{"formula": "C16H19IO3S", "sg": "P-1", "xc": "r2SCAN+rVV10", "cell volume V [Å³]": 761.6, "number of formula units Z": 2}
{"formula": "Cs3I2", "sg": "R-3m", "xc": "vdW-DF3-opt2", "conventional cell volume (hexagonal axes) [Å³]": 1002, "number of formula units Z": 3}
{"formula": "Cu4NbZn", "sg": "F-43m", "xc": "vdW-DF-cx", "conventional cell volume (24 atoms) [Å³]": 311.3}
{"formula": "CuPt5Ag2", "sg": "I4/mmm", "xc": "rVV10", "unit-cell volume [Å³]": 259.5, "number of atoms in the cell": 16}
{"formula": "Ni6AlP2Se4", "sg": "R3m", "xc": "r2SCAN+rVV10", "unit cell volume (hexagonal axes, Z = 3) [Å³]": 601.0}
{"formula": "AlBaSr2", "sg": "P4mm", "xc": "GGA-PBEsol", "conventional cell volume (4 atoms) [Å³]": 168.9, "volume per atom [Å³]": 42.22}
{"formula": "Ni3Ir2Co4", "sg": "C2/m", "xc": "r²SCAN", "conventional cell volume (Z = 2) [Å³]": 210.4}
{"formula": "lead tin fluoride", "sg": "P2_1/m", "xc": "r²SCAN", "cell volume V (12 atoms) [Å³]": 199.3}
{"formula": "Al2BeS4", "sg": "Pc", "xc": "r²SCAN", "unit cell volume [Å³]": 271.3, "number of atoms in the cell": 14}
{"formula": "Fe4PtMn", "sg": "Cmmm", "xc": "PET-OMat-S (machine-learned potential)", "unit cell volume [Å³]": 154.7, "number of formula units Z": 2}
{"formula": "NbMoN2", "sg": "Pmmn", "xc": "r²SCAN", "conventional cell volume (8 atoms) [Å³]": 82.64}
{"formula": "Ba2Ag2PBi", "sg": "P-6m2", "xc": "SevenNet-0 (machine-learned potential)", "unit cell volume (6 atoms) [Å³]": 184.5}
{"formula": "CuRuGd", "sg": "Imma", "xc": "r²SCAN", "volume of the unit cell (Z = 4) [Å³]": 205.6}
{"formula": "ZrHfGe2O8", "sg": "Cm", "xc": "optB88-vdW", "cell volume [Å³]": 300.5, "number of formula units Z": 2}
{"formula": "Nb5WSb2", "sg": "P42/nnm", "xc": "r²SCAN", "cell volume [Å³]": 288.6, "number of formula units Z": 2}
{"formula": "Ca3Mg3In2", "sg": "P-62m", "xc": "PET-OMat-S (machine-learned potential)", "conventional cell volume (8 atoms) [Å³]": 240.0}